With r2SCAN meta-GGA, we obtain for Sc3MnRu2 (P4/mmm) a magnetic moment per formula unit of 0.00 μB.